Simulation summary

With r²SCAN+rVV10 with HSE06 band edges, we obtain for P-3m1 Ag2F(10-10) on P-43m Cu3TaS4(110) (remark: this method failed a lab check: a barrier's change between two metals on one substrate) a barrier height Φ_Bn of 1.27 eV and a barrier height Φ_Bp of 1.58 eV.